Simulation summary

Calculations on Ba3ScSn2O9 (space group P-3m1) with r2SCAN yield a volume scaling exponent of the magnetic moment of 0.31 and a bulk modulus of 146 GPa.

Calculations on Sr2Pt3 (space group Immm) with r2SCAN yield a second-order elastic constant C$_{11}$ of 197 GPa, a second-order elastic constant C$_{12}$ of 88.0 GPa, a second-order elastic constant C$_{13}$ of 39.7 GPa, a second-order elastic constant C$_{22}$ of 192 GPa, a second-order elastic constant C$_{23}$ of 50.7 GPa and a second-order elastic constant C$_{33}$ of 127 GPa.

Calculations on Fr₂RuF₆ (space group P-3m1) with r2SCAN yield a nearest-neighbour bond length d(Ru–F) of 1.93 angstrom and a nearest-neighbour bond length d(Fr–F) of 3.21 angstrom.

With HSE06+SOC, we obtain for AuAg$_{2}$AsS$_{4}$ (space group I$\bar{4}$) an electrical conductivity per relaxation time σ/τ of the undoped material at 600 K of 0.0013 ×10¹⁸ per Ω m s and an electrical conductivity per relaxation time σ/τ of the undoped material at 900 K of 0.041 ×10¹⁸ per Ω m s.

Calculations on UNd$_{2}$Rb$_{2}$S$_{6}$ (space group C2/m) with r2SCAN+rVV10 yield a net non-4f magnetic moment of 0.00 μB per formula unit.

With PBEsol+DMFT, we obtain for Sn$_{2}$NiPd (space group P4mm) a largest long-lived d-shell local moment in the paramagnetic state of 0.033 Bohr magnetons, a largest equal-time local magnetic moment of any d shell of 0.952 Bohr magnetons and a m*/m$_{band}$ of 1.141.

With r2SCAN, we obtain for YBa$_{2}$TlO$_{5}$ (space group Cmc2$_{1}$) a V$_{zz}$(Tl) of 18.6 ×10²¹ V/m², an asymmetry parameter of the electric field gradient at Tl of 0.94, a V$_{zz}$(Y) of -7.64 ×10²¹ V/m² and an asymmetry parameter of the electric field gradient at Y of 0.74.

Calculations on CaPt2Al5 (space group Immm) with r2SCAN yield an absorption cross section per unit volume of a small sphere in water from 400 to 700 nm of 16 μm²/μm³ and an absorption cross section per unit volume of a small sphere in water from 700 to 1350 nm of 4.8 μm²/μm³.